* hexagonal Zr3Nb2Sn3 (space group P63/mcm): r²SCAN bulk elastic modulus 128 GPa
* monoclinic CsPu2Cl6 (space group C2/m): r2SCAN+U enthalpy of formation -2.40 eV per atom
* BaCaPt2 (space group P-6m2): r²SCAN (remark: metallic, and in good metals electrons carry most of the heat) B/G 2.77, speed of longitudinal sound waves 3.22 km/s, speed of sound (transverse waves) 1.59 km/s, average sound speed v_avg 1.78 km/s, θ_D 176 K, κ_L,min 0.39 W m⁻¹ K⁻¹
* orthorhombic CeCoO3 (space group Cmcm): r2SCAN+U shifted to the HSE06 gap calculated onset energy in excess of the band gap E_g 0.05 eV, E_onset (direct absorption, α = 10/μm) 2.55 eV, coefficient of direct absorption for 589 nm light 0.00 per μm, ideal solar cell efficiency for a 0.5 μm thick absorber with direct absorption only 17.2 %
* tetragonal BaPdIn3 (space group I4mm): r²SCAN spectral width of the hyperbolic regime 0.00 eV, mean imaginary dielectric constant ε₂ due to interband transitions at wavelengths of 800 to 2500 nm 33
* tetragonal Ta5Ru3 (space group P4/mmm), hafnium dopant on a tantalum site (Hf_{Ta}) (site 3 of 3), 1/20 substitution: GGA-PBEsol DOS within ~0.4 eV of E_F 0.915 states/eV per atom
* triclinic NiInF6 (space group P-1): r2SCAN+U second-order elastic constant C45 -0.5 GPa, second-order elastic constant C46 -13.2 GPa, second-order elastic constant C56 -25.6 GPa
* TlAgCoCl4 (space group I-4): r2SCAN+U+rVV10 enthalpy of formation -0.88 eV per atom
* Fd-3m ZnRh2O4(100) on F-43m TaRuSb(100): r2SCAN+rVV10 interface separation energy 4.19 J/m², shortest interatomic distance across the interface 1.89 angstrom, interfacial dipole 1.05 eV
* orthorhombic Zr3TiN2 (space group Amm2): GGA-PBEsol DOS within ~0.2 eV of E_F 0.523 states/eV per atom, VRH shear modulus G 103.4 GPa, Young's modulus (Voigt–Reuss–Hill average) 263.1 GPa, unscreened plasma energy averaged over polarisation directions 3.716 eV, bulk resistivity × MFP, directional mean 14.49 10⁻¹⁶ Ω m², polycrystalline Poisson's ratio ν (Hill average) 0.272
* rhombohedral RbScIn2Cl6 (space group R3): SevenNet-l3i5 (machine-learned potential) c11 14.13 GPa, c12 11.15 GPa, c13 3.09 GPa, c33 6.35 GPa, c44 3.74 GPa
* hexagonal Zr6InSi (space group P-6m2): SCAN DOS within ~0.2 eV of E_F 0.601 states/eV per atom
* orthorhombic Hf3BN2 (space group Immm): anisotropic Eliashberg theory in r2SCAN anisotropic Eliashberg T_c (r2SCAN) 0.7 K
* HfMnIn5 (space group P4/mmm): r2SCAN with spin–orbit coupling anisotropy constant K -1.83 MJ/m³, E_MCA -1.8 meV per magnetic atom
* columbite CdTa2O6, (310)-oriented surface: r2SCAN+rVV10 surface energy 1.30 J/m²
* monoclinic CuAlSn2 (space group P21): r²SCAN ρ_calc 5.60 g/cm³, decomposition energy (negative if stable) 55 meV atom⁻¹, energy of cohesion 3.57 eV per atom, electronic density of states at the Fermi level N(E_F) 0.12 per eV per atom
* monoclinic Rb2Ac2PaSe6 (space group C2/m): r2SCAN+rVV10 Pa magnetic moment 0.97 μB
* cubic HfPdAgAl (space group F-43m), pressure: 10 GPa: GAM lowest ω_opt(Γ) (< 0 if imaginary) 137.8 cm-1
* orthorhombic Ca4BiNTe (space group Cmcm), free carriers (electrons): HSE06 with spin–orbit coupling (PF/τ)_max (600 K, abs(S) ≥ 100 μV/K) 7.3 ×10¹⁰ W/(m K² s), (PF/τ)_max (900 K, abs(S) ≥ 100 μV/K) 13 ×10¹⁰ W/(m K² s)
* silver contact on GaAs, Ag(110)/GaAs(110), with magnesium on the gallium site at the interface, impurity sheet density 2.2×10¹⁴ cm⁻²: r²SCAN (remark: an idealized interface; this method failed its lab check on Si and Ge) electron barrier height 0.72 eV, Schottky barrier height for holes 0.24 eV
* hexagonal PtZn2Ge (space group P63/mmc), (0001)-plane biaxial strain: +1.5%: r²SCAN V/N 16.3 Å3/atom
* Co2Ni4Ga2C (space group P4/mmm): r²SCAN average Bader volume per Co atom 10.2 Å^3, average Bader volume per Ni atom 11.1 Å^3, average Bader volume per Ga atom 11.7 Å^3, average Bader volume per C atom 7.3 Å^3
* Y3ScO6 (space group R-3), +3% uniaxial strain along [0001]: TPSSh calculated direct band gap 5.512 eV
* monoclinic V5Mo7 (space group C2/m): r²SCAN second-order elastic constant C44 60.7 GPa, second-order elastic constant C55 137 GPa, second-order elastic constant C66 74.1 GPa, second-order elastic constant C15 -1.0 GPa, second-order elastic constant C25 3.7 GPa, second-order elastic constant C35 -1.1 GPa